formula; symmetry; theory; conventional cell volume (16 atoms) [Å³]
V₃Ge; Cmcm; PET-OMAD-S (machine-learned potential); 209.4